r2SCAN predicts that Ba$_3$MgO$_8$Si$_2$ [No. 164] has an ion-clamped dielectric constant (r²SCAN) of 3.28.
r2SCAN predicts that CuHgSbSe3 [Cc] has an ion-clamped dielectric constant (r²SCAN) of 14.56.
r2SCAN gives Ga$_2$O$_6$Sr$_3$ [No. 4] an ion-clamped dielectric constant (r²SCAN) of 3.18.